Calculated properties

compound & space group & theory & result \\
\hline
Pb4Nb2O9 & P-3m1 & MACE-MPA-0 (machine-learned potential) & conventional cell volume 248.6 Å³; number of atoms in the cell 15 \\
Ca$_{4}$Zn$_{3}$Cu$_{3}$Al$_{2}$ & Pm, #6 & GGA-PBEsol & conventional cell volume (Z = 1) 221.4 Å³ \\